Simulation summary

With r2SCAN, we obtain for AgAuZnGa in F-43m an absorption cross section per unit volume of a small sphere in water from 400 to 700 nm of 11 μm²/μm³ and an absorption cross section per unit volume of a small sphere in water from 700 to 1350 nm of 3.1 μm²/μm³.